HSE gives the (0001) surface of W3MoSe8 (space group P-6m2) (ending in Se over W, Se, Se and Mo, from the bulk band edges) a surface electron affinity (EA) of 3.8 eV. r²SCAN predicts that the (20-1) surface of Sr2Cu2HfS5 (space group C2/m) (ending in half a plane of HfS2 over Cu, from the bulk band edges) has a surface electron affinity (EA) of 5.1 eV.